Simulation summary

## La2Fe5Si4 [Fmmm]
r2SCAN meta-GGA results
principal EFG component Vzz at the La site: 10.2 ×10²¹ V/m²
asymmetry parameter of the electric field gradient at La: 0.41
La NQCC (absolute value): 50.8 MHz
highest nuclear quadrupole resonance frequency of lanthanum: 10.7 MHz
principal EFG component Vzz at the Si site: 4.05 ×10²¹ V/m²
asymmetry parameter of the electric field gradient at Si: 0.62

## Ca2Pt2Al(0 0 1) surface [C2/c, no. 15], terminated by Al over Ca and, on the other side, terminated by Ca over 2 Pt
r2SCAN meta-GGA results
γ_avg: 1.24 J/m²
mean tensile surface stress τ (in-plane average): 1.3 N/m

## CaWO4 [P21/c]
HSE06 hybrid DFT results
calculated minimum direct band gap: 2.54 eV
calculated SOC-corrected band gap: 2.53 eV
calculated minimum direct band gap with spin-orbit coupling: 2.53 eV

## Ge5Si3 [Pm, no. 6]
HSE06 hybrid DFT results
E_form: 0.03 eV atom⁻¹